First-principles data

TlSiP (R3m) by r²SCAN => cell volume (hexagonal axes, 18 atoms) 443.3 Å³
Sc5Rh6Sn (Cmmm) by r²SCAN => volume of the unit cell (24 atoms) 395.8 Å³, volume per atom 16.49 Å³
PbSi2CGe2 (P3m1) by GGA-PBE => cell volume (Z = 1) 113.6 Å³, volume per atom 18.93 Å³
ThPtCd (P-62m) by r²SCAN => unit-cell volume 207.1 Å³, number of formula units Z 3
Li2Ba2(O2)3 (P-1) by r²SCAN => volume of the unit cell (10 atoms) 137.9 Å³, volume per atom 13.79 Å³
vanadium monoxide (P-6m2) by r2SCAN+U => unit cell volume 19.66 Å³, number of formula units Z 1
SnCO4 (C2) by GGA-PBE => unit-cell volume 419.3 Å³, number of atoms in the cell 24
NaLiTaNbO6 (R3) by SevenNet-0 (machine-learned potential) => conventional cell volume (hexagonal axes) 354.4 Å³, number of formula units Z 3, volume per atom 11.81 Å³